Computed values

GaAl(BO3)2 [R32] was studied in HSE, where its volume of the conventional unit cell (hexagonal axes) equals 493.8 Å³ and its number of atoms in the cell equals 60.
Within SevenNet-0 (machine-learned potential), AlB3N2Sb2 [P3m1] is found to have a volume of the unit cell (Z = 1) of 103.0 Å³.
Within PET-OMat-S (machine-learned potential), chalcopyrite cadmium germanium arsenide is found to have a unit cell volume (Z = 4) of 422.7 Å³ and a volume per atom of 26.42 Å³.
Within GGA-PBEsol, Hf3TiRh4Si4 [P-1] is found to have a unit-cell volume of 362.4 Å³, a number of atoms in the cell of 24 and a volume per atom of 15.10 Å³.
Within SevenNet-0 (machine-learned potential), Cu2ZnSiS2Te2 [Fmm2] is found to have a unit cell volume of 723.0 Å³, a number of formula units Z of 4 and a volume per atom of 22.60 Å³.
InPS2Se2 [P1] was studied in r²SCAN, where its conventional cell volume (Z = 1) equals 161.5 Å³.
Within GGA-PBEsol, LaCo2SnSi [I4mm] is found to have a unit-cell volume (Z = 2) of 176.6 Å³ and a volume per atom of 17.66 Å³.
Within r2SCAN0, MgO (magnesium oxide) is found to have a cell volume V of 72.80 Å³, a number of formula units Z of 4 and a volume per atom of 9.100 Å³.
Within GGA-PBEsol, InTi3Bi5 [P6/mmm] is found to have a unit cell volume (Z = 1) of 244.0 Å³.
Li2MgGeTe4 [I-4] was studied in r2SCAN+rVV10, where its unit cell volume (Z = 2) equals 494.6 Å³.
TaMoN2 [P-6m2] was studied in LDA, where its unit cell volume equals 40.40 Å³, its number of atoms in the cell equals 4 and its volume per atom equals 10.10 Å³.
Within r²SCAN, MnAuSi2 [Pmm2] is found to have a cell volume V (80 atoms) of 1261 Å³.